Compound; Symmetry; Method; λ; Electronic MFP λe (T = 300 K) [nm]
Cu₂In; Fd-3m; DFT (PBEsol); 0.257; 18.65